With r2SCAN meta-GGA, we obtain for lonsdaleite (carbon) [#194] a unit-cell volume of 22.68 Å³ and a number of atoms in the cell of 4. Calculations on scheelite-type strontium tungstate with HSE06 hybrid DFT yield a unit-cell volume (Z = 4) of 357.6 Å³. Calculations on Cu₂InAlS₄ [#121] with PET-OMat-S (machine-learned potential) yield a unit-cell volume of 321.7 Å³ and a number of formula units Z of 2. Calculations on Ga₄PAs₂Sb [#25] with GFN1-xTB (tight binding) yield a unit-cell volume of 198.4 Å³ and a number of formula units Z of 1. Calculations on Li5SbO5 [C2/m] with MACE-MPA-0 (machine-learned potential) yield a unit-cell volume of 222.8 Å³ and a number of formula units Z of 2. With r2SCAN meta-GGA, we obtain for Sc₂OSe₂ [#62] a unit-cell volume (20 atoms) of 374.2 Å³. Calculations on BeMnPCl [#8] with rev-vdW-DF2 yield a unit-cell volume of 309.5 Å³ and a number of formula units Z of 4. With r2SCAN meta-GGA, we obtain for TiTaMoCo [Imm2] a unit-cell volume of 122.6 Å³ and a number of formula units Z of 2. With rev-vdW-DF2, we obtain for 1T'-molybdenum ditelluride a unit-cell volume of 305.9 Å³, a number of atoms in the cell of 12 and a volume per atom of 25.49 Å³. With r2SCAN meta-GGA, we obtain for LiNbB₂H [#59] a unit-cell volume (Z = 2) of 95.70 Å³. With HSEsol, we obtain for rhombohedral boron carbide [#166] a unit-cell volume (hexagonal axes) of 326.2 Å³ and a number of formula units Z of 9. Calculations on silicon-III with DFT (PBE) yield a unit-cell volume (16 atoms) of 295.6 Å³. With PET-OMat-S (machine-learned potential), we obtain for Cs₂Rb₂Au₂PAs [#6] a unit-cell volume of 289.5 Å³ and a number of formula units Z of 1. Calculations on 3C-silicon carbide [#216] with DFT (PBEsol) yield a unit-cell volume of 82.70 Å³, a number of formula units Z of 4 and a volume per atom of 10.34 Å³. Calculations on PbHfO₃ (lead hafnate) [#99] with r2SCAN meta-GGA yield a unit-cell volume of 71.47 Å³ and a number of atoms in the cell of 5. Calculations on Cd6SSe2Te3 [P3m1] with DFT (PBEsol) yield a unit-cell volume (Z = 1) of 365.5 Å³. With HSE06 hybrid DFT, we obtain for Nb2Ru3Sn2 [R3m] a unit-cell volume (hexagonal axes, Z = 3) of 361.8 Å³. Calculations on Mg₂Sn₂As₃ [#160] with PET-OMAD-S (machine-learned potential) yield a unit-cell volume (hexagonal axes, Z = 3) of 480.0 Å³ and a volume per atom of 22.86 Å³. With r2SCAN meta-GGA, we obtain for WN₂ (tungsten dinitride) [#181] a unit-cell volume (9 atoms) of 186.7 Å³. Calculations on Ge₄MoReN₈ [#51] with r2SCAN meta-GGA yield a unit-cell volume of 321.4 Å³, a number of formula units Z of 2 and a volume per atom of 11.48 Å³. Calculations on Ta₃W₂V [#123] with HSE03 yield a unit-cell volume of 98.88 Å³, a number of atoms in the cell of 6 and a volume per atom of 16.48 Å³. With DFT (PBE), we obtain for LaMnFeIr₂As₁₂ [#2] a unit-cell volume (17 atoms) of 307.8 Å³. With r2SCAN+D4, we obtain for PoO₂ (polonium dioxide) [#164] a unit-cell volume (3 atoms) of 47.76 Å³ and a volume per atom of 15.92 Å³. Calculations on delta-hafnium nitride with AM05 yield a unit-cell volume (8 atoms) of 90.17 Å³ and a volume per atom of 11.27 Å³. Calculations on CrTa2O5N [Cmmm] with r2SCAN+U yield a unit-cell volume (Z = 4) of 404.3 Å³. Calculations on antifluorite lithium telluride [#225] with DFT (PBEsol) yield a unit-cell volume (12 atoms) of 268.0 Å³ and a volume per atom of 22.34 Å³. With r2SCAN+SOC, we obtain for Mg₂CdZnTe₂Se₂ [#25] a unit-cell volume of 233.9 Å³ and a number of formula units Z of 1. With HSE06 hybrid DFT, we obtain for KGdPdO₃ [#12] a unit-cell volume of 364.1 Å³ and a number of atoms in the cell of 24. Calculations on Al3B5N8 [P-6m2] with r2SCAN+D3(BJ) yield a unit-cell volume (Z = 1) of 183.7 Å³. With r2SCAN meta-GGA, we obtain for SnGe₂SiO₈ [#12] a unit-cell volume of 228.9 Å³ and a number of formula units Z of 2. With PET-OMat-S (machine-learned potential), we obtain for HfSb₂ (hafnium diantimonide) [#140] a unit-cell volume (12 atoms) of 292.4 Å³ and a volume per atom of 24.36 Å³. Calculations on CuPdAg₄ [#47] with EAM (force field) yield a unit-cell volume of 95.33 Å³ and a number of atoms in the cell of 6.